Computed values

[r2SCAN with HSE06 band edges] tetragonal Mg3BN3 (space group P4/mmm, tetragonal), V_Mg defect, Wyckoff site 2h, x = 0.5, y = 0.5, z = 0.26 (remark: further charges may be stable): unpaired electrons (charge -1) = 1, unpaired electrons (charge -2) = 0.00